Task: estimate the r2SCAN+U shifted to the HSE06 gap result for RbCo2F6 (space group C2/m, No. 12).
Answer: electronic contribution to the dielectric constant 6.70, n at 589 nm 1.38, long-wavelength Δn 2.388, optical birefringence at 589 nm 0.635 and direct-transition absorption onset at α = 1 × 10⁴ cm⁻¹ 0.56 eV